{"formula": "Ir₅Rh₂La₁₂", "sg": "C2/m", "xc": "DFT-r2SCAN", "intraband plasma frequency [eV]": 1.75, "RMS Fermi velocity [×10⁵ m/s]": 2.11, "λ × ρ_0 [×10⁻¹⁶ Ω m²]": 36.5, "minimum plasma frequency [eV]": 1.62, "largest principal plasma frequency [eV]": 1.87, "product of resistivity and electron mean free path along the most favourable axis [×10⁻¹⁶ Ω m²]": 32.3}
{"formula": "ZrHf₂Na₂S₆", "sg": "C2/m", "xc": "DFT-r2SCAN", "reflection dip wavelength λ_dip [nm]": 710, "reflectivity at the dip [%]": 7}
{"formula": "Pd₈Si₂Bi", "sg": "C2/m", "xc": "DFT-r2SCAN", "g(E_F) [per eV per atom]": 0.38}
{"formula": "hexagonal Co (101̄1)/orthorhombic MgB₇ (011) contact", "xc": "r²SCAN+rVV10 with HSE06 band edges", "remark": "this method failed a lab check: a barrier's change between two metals on one substrate", "E_c − E_F at the interface [eV]": 1.17, "E_F − E_v at the interface [eV]": 0.98}
{"formula": "Pt₃Co₇", "sg": "C2/m", "xc": "DFT-r2SCAN", "intraband plasma frequency [eV]": 5.61, "RMS Fermi velocity [×10⁵ m/s]": 4.66, "λ × ρ_0 [×10⁻¹⁶ Ω m²]": 9.89, "minimum plasma frequency [eV]": 5.36, "largest principal plasma frequency [eV]": 5.84, "product of resistivity and electron mean free path along the most favourable axis [×10⁻¹⁶ Ω m²]": 8.59}
{"formula": "NiLaSrO₄(100) surface", "sg": "I4mm", "case": "thickness t = 5.7 Å", "xc": "PBEsol+DMFT", "max. long-lived d moment (PM state) [Bohr magnetons]": 1.605, "largest instantaneous d-shell magnetic moment [Bohr magnetons]": 1.743}
{"formula": "AlInBeSe₄", "sg": "I4̄", "xc": "DFT-HSE06", "theoretical energy band gap [eV]": 2.61}
{"formula": "CaRuIn5", "sg": "P4/mmm", "xc": "DFT-r2SCAN", "average net Bader charge per Ca atom [e]": 1.29, "average net Bader charge per Ru atom [e]": -0.91, "average net Bader charge per In atom [e]": -0.08}
{"formula": "Sn₂FeLa₆S₁₄", "sg": "P3", "xc": "DFT-r2SCAN", "Fe-site V_zz [×10²¹ V/m²]": 15.2, "EFG asymmetry parameter η at the Fe site": 0.18}
{"formula": "Bi₄Sr₃BaO₁₂", "sg": "P1", "case": "CB electrons", "xc": "HSE06 + SOC", "max. power factor/τ (T = 300 K) [×10¹⁰ W/(m K² s)]": 5.6, "max. power factor/τ (T = 600 K) [×10¹⁰ W/(m K² s)]": 20, "max. power factor/τ (T = 900 K) [×10¹⁰ W/(m K² s)]": 38}
{"formula": "non-crystalline YHfAlOxNy (Y:Hf:Al = 73:21:6, O:N = 60:40)", "xc": "r²SCAN+rVV10", "remark": "a learned potential made the glass", "dens. [g/cm3]": 5.991, "Young's modulus [GPa]": 113.729, "average coordination number of the cations": 5.531, "mean bond length ⟨d⟩ [Å]": 2.253, "energy of formation ΔE_f [eV atom⁻¹]": -2.878}
{"formula": "Au₃SiP₇", "sg": "P2₁/m", "xc": "DFT-r2SCAN", "shear modulus μ [GPa]": 53.3, "Young's modulus [GPa]": 136, "Poisson's ratio (μ)": 0.28, "crystallographic density D_x [g/cm3]": 6.94, "bulk modulus B [GPa]": 101, "universal anisotropy factor A_U": 0.92}
{"formula": "Mo4Co3", "sg": "P6/mmm", "xc": "DFT-r2SCAN", "bare Drude plasma energy [eV]": 4.51, "minimum unscreened plasma energy over polarizations [eV]": 4.09, "first (lowest) plasmon energy [eV]": 10.68, "LSPR quality factor −ε′/ε″ (λ = 633 nm)": 0.28, "solar absorptance of an opaque sample [%]": 31, "visible light transmittance of a 10 nm film [%]": 14}
{"formula": "AlPt", "sg": "Pmmn", "xc": "PET-OMat-S (machine-learned potential)", "lowest zone-centre optic mode frequency (negative when imaginary) [cm^-1]": 49.12}
{"formula": "Ca7SeBr12", "sg": "R-3", "xc": "r²SCAN+rVV10", "theoretical energy band gap [eV]": 4.61}
{"formula": "monoclinic InSe", "case": "In-site vacancy, growth conditions most conducive to defect formation", "xc": "r²SCAN+rVV10 with HSE06 band edges", "remark": "further charges may be stable", "formation energy ΔE_f with the Fermi level at the center of the bandgap [eV]": 2.36}
{"formula": "Zr2Mn3Ge4", "sg": "Fmmm", "xc": "DFT-PBEsol", "crystallographic density D_x [g/cm3]": 7.828, "average nearest-neighbor distance [Å]": 2.528, "a-axis length [Å]": 5.091, "unit-cell edge length b [Å]": 8.849, "lattice constant c [Å]": 12.01, "mean interatomic distance between zirconium and its 15 nearest neighbouring atoms [Å]": 2.986}
{"formula": "PdAgF₆", "sg": "P1̄", "xc": "DFT-r2SCAN", "average net Bader charge per Ag atom [e]": 1.36, "average net Bader charge per Pd atom [e]": 1.91, "average net Bader charge per F atom [e]": -0.55}
{"formula": "Au₃Ca₂Sr", "sg": "P4/mmm", "xc": "DFT-HSE06", "B_0 [GPa]": 44}
{"formula": "CrP₃O₉", "sg": "P2₁/c", "xc": "r²SCAN+U", "electron effective mass along [100] [m0]": 1.4}
{"formula": "Y₃N₂", "sg": "R3̄m", "case": "neutral C interstitial defect, N-rich case, periodic cell with 35 atoms", "xc": "DFT (LDA)", "remark": "doubtful: it includes the strain energy of another functional's geometry", "E_f [eV]": -0.37}
{"formula": "SbAsS₃", "sg": "Pnma", "case": "holes in the valence band", "xc": "r²SCAN + SOC", "thermoelectric power (TEP) at 300 K with doping of 1e+18 per cubic centimetre [uV/K]": 610, "thermoelectric power (TEP) at 300 K with doping of 1e+19 per cubic centimetre [uV/K]": 413, "thermoelectric power (TEP) at 300 K with doping of 1e+20 per cubic centimetre [uV/K]": 226, "thermoelectric power (TEP) at 300 K with doping of 1e+21 per cubic centimetre [uV/K]": 76}
{"formula": "WO₃", "sg": "P2₁/c", "experiment": "WO3 (triclinic, P-1): density = 7.16 g/cm³, cohesive energy = 6.3084 eV per atom (0 K)", "xc": "DFT-r2SCAN", "crystallographic density D_x [g/cm3]": 7.25, "energy above the convex hull of competing phases [meV per atom]": -49, "cohesive energy of the solid [eV atom⁻¹]": 6.44}
{"formula": "Ru₆Li₂NaO₁₂(112̄0) surface", "sg": "P6̄", "case": "terminated by Li (out of NaLi₂), with O beneath", "xc": "DFT-r2SCAN", "work function Φ [eV]": 5.05}